Simulation summary

DFT (r2SCAN) gives BaCoSi2 [#59] a Ba 5d PDOS at E_F (states/eV/Ba atom) of 0.66, a Co 3d PDOS at E_F (states/eV/Co atom) of 0.87 and a Si 3p PDOS at E_F (states/eV/Si atom) of 0.30.
DFT (r2SCAN) predicts that La4Ni3Si [#25] has a La 5d PDOS at E_F (states/eV/La atom) of 0.89, a La 4f PDOS at E_F (states/eV/La atom) of 0.076, a Ni 3d PDOS at E_F (states/eV/Ni atom) of 0.50 and a Si 3p PDOS at E_F (states/eV/Si atom) of 0.26.
DFT (r2SCAN) gives Sc4Rh [#87] a Sc 3d PDOS at E_F (states/eV/Sc atom) of 0.76 and a Rh 4d PDOS at E_F (states/eV/Rh atom) of 0.37.
DFT (r2SCAN) predicts that BaPdGe [#198] has a Ba 5d PDOS at E_F (states/eV/Ba atom) of 0.21, a Pd 4d PDOS at E_F (states/eV/Pd atom) of 0.11, a Ge 4s PDOS at E_F (states/eV/Ge atom) of 0.013 and a Ge 4p PDOS at E_F (states/eV/Ge atom) of 0.29.
DFT (r2SCAN) gives Ca2Pt4CuSb3 [#115] a Ca 3d PDOS at E_F (states/eV/Ca atom) of 0.28, a Pt 5d PDOS at E_F (states/eV/Pt atom) of 0.32, a Cu 3d PDOS at E_F (states/eV/Cu atom) of 0.12, a Sb 5s PDOS at E_F (states/eV/Sb atom) of 0.041 and a Sb 5p PDOS at E_F (states/eV/Sb atom) of 0.41.
DFT (r2SCAN) gives Na3PdO4 [#13] a Pd 4d PDOS at E_F (states/eV/Pd atom) of 1.01 and an O 2p PDOS at E_F (states/eV/O atom) of 0.76.
DFT (r2SCAN) gives MoNiIr2 [#59] a Mo 4d PDOS at E_F (states/eV/Mo atom) of 0.40, a Ni 3d PDOS at E_F (states/eV/Ni atom) of 0.83 and an Ir 5d PDOS at E_F (states/eV/Ir atom) of 0.62.
DFT (r2SCAN) predicts that WMnCoIr [Pmmm] has a W 5d PDOS at E_F (states/eV/W atom) of 0.40, a Mn 3d PDOS at E_F (states/eV/Mn atom) of 0.39, a Co 3d PDOS at E_F (states/eV/Co atom) of 0.58 and an Ir 5d PDOS at E_F (states/eV/Ir atom) of 0.30.